Calculated properties

At the DFT-r2SCAN level, B3 Ba5 F1 O9 (Cm) shows a formation energy of -3.14 eV per atom.